DFT results

compound  space group  case  method  remark  result
La2AgCu  P4/mmm  -  GAM  -  density of states within about 0.2 eV of the Fermi level 1.357 states/eV per atom; mean Fermi velocity 2.689 10⁵ m/s
intermetallic YPtGa$_6$  P4/mmm  -  r2SCAN  metallic, and in good metals electrons carry most of the heat  bulk over shear modulus 4.21; longitudinal sound speed 3.96 km/s; transverse sound speed 1.68 km/s; mean sound speed 1.90 km/s; Debye temperature 215 K; minimum lattice thermal conductivity 0.59 W/(m K)
Ni$_2$Si (100) with a ThN (100) overlayer  -  -  r²SCAN+rVV10  -  work of separation 3.50 J/m²; shortest distance across 1.99 Å; contact potential -2.02 eV
cadmium zinc selenide CdZnSe$_2$  I-42d  Se$_\text{i}$  r²SCAN+rVV10 with HSE06 band edges  -  zero phonon line (electron capture at charge +1) 1.53 eV; relaxation energy (electron capture at charge +1) 0.25 eV; mean phonon energy (electron capture at charge +1) 22 meV; lower bound on the Huang Rhys factor (electron capture at charge +1) 11.0; classical barrier to nonradiative capture (electron capture at charge +1) 1.68 eV; emission peak if radiative (electron capture at charge +1) 1.29 eV